DFT results

γ-TiAl (P4/mmm)
functional: DFT (r2SCAN)
ρλ perpendicular to the c-axis: 8.538 10⁻¹⁶ Ω m²
(ρλ)_c: 10.65 10⁻¹⁶ Ω m²

α-zirconium (#194)
functional: DFT (r2SCAN)
ρλ perpendicular to the c-axis: 16.53 10⁻¹⁶ Ω m²
(ρλ)_c: 11.72 10⁻¹⁶ Ω m²

RuMo (R-3m), on the lattice of RuNi
functional: DFT (r2SCAN)
ρλ perpendicular to the c-axis: 3.389 10⁻¹⁶ Ω m²
(ρλ)_c: 5.094 10⁻¹⁶ Ω m²

MoGe (P-6m2)
functional: DFT (r2SCAN)
ρλ perpendicular to the c-axis: 24.31 10⁻¹⁶ Ω m²
(ρλ)_c: 13.69 10⁻¹⁶ Ω m²

hcp elemental sodium
functional: DFT (PBE)
ρλ perpendicular to the c-axis: 13.93 10⁻¹⁶ Ω m²
(ρλ)_c: 13.87 10⁻¹⁶ Ω m²
ΔE vs. BCC: -0.29 meV/atom

face-centered cubic iridium, +1.2% uniaxial strain along [001]
functional: DFT (r2SCAN)
ρλ perpendicular to the c-axis: 3.802 10⁻¹⁶ Ω m²
(ρλ)_c: 3.673 10⁻¹⁶ Ω m²
E_strain: 3.198 meV/atom
tension-positive uniaxial stress: 5.965 GPa

Ba (Im-3m), -1.2% uniaxial strain along [111]
functional: DFT (r2SCAN)
ρλ perpendicular to the c-axis: 25.62 10⁻¹⁶ Ω m²
(ρλ)_c: 26.02 10⁻¹⁶ Ω m²
E_strain: 0.623 meV/atom
tension-positive uniaxial stress: -0.248 GPa

VNbCN (#156)
functional: DFT (r2SCAN)
ρλ perpendicular to the c-axis: 9.865 10⁻¹⁶ Ω m²
(ρλ)_c: 10.38 10⁻¹⁶ Ω m²